r2SCAN gives Sr2Bi2O2Se3 (C2/m) an electron effective mass along [010] of 0.16 m_e, a mn* at 19° to the bc-plane normal of 0.54 m_e and a conduction-band effective mass at 19° from the c axis of 5.0 m_e.

r2SCAN+rVV10 predicts that C14H12N2O4SZn (P-1, #2) has an electron effective mass me* at 4° to [110] of 2.4 m_e and an electron effective mass me* at 3° to [1−10] of 4.1 m_e.

r2SCAN+rVV10 gives Sc2I3Br (C2/m) an electron effective mass along [010] of 0.72 m_e and a me* (2° from c*) of 22 m_e.

r2SCAN predicts that Li2BaNb2O7 (C2/m) has an electron effective mass along the a axis of 0.38 m_e and an electron effective mass along [010] of 0.43 m_e.

r2SCAN+U gives NiCaAs2O7 (P2_1/c, #14) an electron effective mass me* at 3° to [101] of 0.55 m_e, an electron effective mass me* at 18° to [10−1] of 0.66 m_e and an electron effective mass along [010] of 0.68 m_e.

r2SCAN predicts that LiSi2N3 (Cmc2_1, #36) has an effective mass of electrons along the crystallographic c axis of 0.42 m_e, an electron effective mass along [010] of 1.1 m_e and an electron effective mass along the a axis of 1.7 m_e.

r2SCAN gives LaAl(BO3)2 (R-3) an effective mass of electrons in the (001) plane of 3.8 m_e.

r2SCAN+rVV10 predicts that KTaSBr4 (C2) has a conduction-band effective mass at 6° from the c axis of 0.58 m_e, a mn* at 6° to the bc-plane normal of 3.4 m_e and an electron effective mass along [010] of 6.1 m_e.

r2SCAN predicts that Rb2K3IO6 (C2/m) has a me* (11° from c*) of 0.47 m_e, an effective electron mass at 11° to the a direction of 0.53 m_e and an electron effective mass along [010] of 0.56 m_e.

r2SCAN+rVV10 predicts that Ba3BO3Br3 (P-1, #2) has an effective mass of electrons (9° from the normal to the a–c plane) of 0.44 m_e, an electron effective mass me* at 3° to [10−1] of 0.47 m_e and an electron effective mass me* at 20° to [1−11] of 0.51 m_e.

r2SCAN+U+rVV10 gives Tl2VBr4 (Pbam) an effective mass of electrons along the crystallographic c axis of 0.28 m_e, an electron effective mass along the a axis of 0.67 m_e and an electron effective mass along [010] of 1.4 m_e.

r2SCAN+U gives MnKCl3 (Pnma, #62) an electron effective mass along [010] of 0.91 m_e and an electron effective mass along the a axis of 3.1 m_e.